DFT results

Pt3Cu2 (space group P-3m1, #164) by r²SCAN → average volume per atom 15 Å^3/atom
GdOF (space group Cmme) by r²SCAN → average volume per atom 12 Å^3/atom